DFT results

At the r²SCAN level, orthorhombic MnFe₆Al₅ (Cmmm, no. 65) shows an elastic constant (C44) of 117 GPa, an elastic constant (C55) of 106 GPa and an elastic constant (C66) of 14.5 GPa.